Y2AuCuSi2 [P-6m2], nickel substitutional on copper, substituted fraction x = 1/4 | HSE12s | density of states within about 0.4 eV of the Fermi level 0.236 states/eV per atom
As2Se3 [C2/m], sheet, 2 layers thick | rev-vdW-DF2 | surface ionization energy 5.38 eV
La5Rh2Ge [I4/mcm] | r2SCAN meta-GGA | volume 27.4 Å³/atom
TiAu4 [I4/m], +0.75% uniaxial strain along [100] | WC | density of states within about 0.2 eV of the Fermi level 0.680 states/eV per atom
K3I2Br [P-3m1] | r2SCAN+rVV10 | energy of formation -1.78 eV/atom
P63/mmc V2AlC(0001) on top of P63/mmc MoSe2(0001) | r2SCAN+rVV10 (remark: this method failed a lab check: work of separation) | work of separation 1.79 J/m²
Ca2YCu9 [R-3m] | r2SCAN meta-GGA | absorption of a small sphere in water (400 to 700 nm) 28 μm²/μm³ | absorption of a small sphere in water (700 to 1350 nm) 3.5 μm²/μm³
C16H10CdN6S2 [P-1] | HSE06 hybrid DFT | calculated band gap 3.24 eV
K2PdSiTe4 [I4/mcm] | HSE06 hybrid DFT | calculated band gap 1.57 eV
NaAlAs4 [Pnma], temperature: 300 | derived from AMSET without the carriers' screening of phonons (r2SCAN's bands fitted to HSE06's, with spin-orbit coupling), and from the phonons' Boltzmann equation (r2SCAN+rVV10) | peak figure of merit with electrons at 600 K for the lattice scaled from 300 K 0.76
GaSe2 [P1], electrons | r2SCAN+SOC (remark: The undoped crystal's own electrons and holes change the coefficient by 10 μV/K or more up to 10¹⁸ per cm³ at 900 K, and the second set's often at heavier doping and lower temperature too. Those values hang on the gap, and on giving electrons and holes the same relaxation time. r2SCAN usually makes a gap too narrow. HSE06 gives these bands a gap of 1.57 eV) | Seebeck coefficient at 900 K (doping 1e+18 per cm³) -637 μV/K | Seebeck coefficient at 900 K (doping 1e+19 per cm³) -479 μV/K | Seebeck coefficient at 900 K (doping 1e+20 per cm³) -287 μV/K | Seebeck coefficient at 900 K (doping 1e+21 per cm³) -126 μV/K
CrPt2Cd [P4/mmm], uniaxial [110] strain of -2.4% | PBEsol+DMFT | largest lasting moment of a d shell in the paramagnet 3.379 μB | largest instantaneous moment of a d shell 3.649 μB